DFT results

With r²SCAN+U, we obtain for Mg2FeTaO6 (No. 146) an average frequency weighted by the Mg partial VDOS of 327 cm⁻¹, an average frequency weighted by the Fe partial VDOS of 249 cm⁻¹, an average frequency weighted by the Ta partial VDOS of 179 cm⁻¹ and an average frequency weighted by the O partial VDOS of 454 cm⁻¹.
Calculations on FeSn2F6 (No. 2) with r²SCAN+U+rVV10 yield an average frequency weighted by the Fe partial VDOS of 194 cm⁻¹, an average frequency weighted by the Sn partial VDOS of 106 cm⁻¹ and an average frequency weighted by the F partial VDOS of 240 cm⁻¹.
Calculations on potassium barium phosphate (No. 62) with r2SCAN meta-GGA yield an average frequency weighted by the K partial VDOS of 122 cm⁻¹, an average frequency weighted by the Ba partial VDOS of 106 cm⁻¹, an average frequency weighted by the P partial VDOS of 634 cm⁻¹ and an average frequency weighted by the O partial VDOS of 460 cm⁻¹.
With r2SCAN meta-GGA, we obtain for calcium orthogermanate (No. 14) an average frequency weighted by the Ca partial VDOS of 214 cm⁻¹, an average frequency weighted by the Ge partial VDOS of 302 cm⁻¹ and an average frequency weighted by the O partial VDOS of 421 cm⁻¹.
Calculations on Au2InTe3 (No. 9) with r²SCAN+rVV10 yield an average frequency weighted by the Au partial VDOS of 64 cm⁻¹, an average frequency weighted by the In partial VDOS of 109 cm⁻¹ and an average frequency weighted by the Te partial VDOS of 116 cm⁻¹.
With r²SCAN+rVV10, we obtain for In4Te3 (Pnnm) an average frequency weighted by the In partial VDOS of 91 cm⁻¹ and an average frequency weighted by the Te partial VDOS of 92 cm⁻¹.
With r2SCAN meta-GGA, we obtain for Ag3(AsO4)2 (P21/c) an average frequency weighted by the Ag partial VDOS of 132 cm⁻¹, an average frequency weighted by the As partial VDOS of 303 cm⁻¹ and an average frequency weighted by the O partial VDOS of 431 cm⁻¹.
Calculations on MgCdTe2 (No. 26) with r²SCAN+rVV10 yield an average frequency weighted by the Mg partial VDOS of 228 cm⁻¹, an average frequency weighted by the Cd partial VDOS of 94 cm⁻¹ and an average frequency weighted by the Te partial VDOS of 100 cm⁻¹.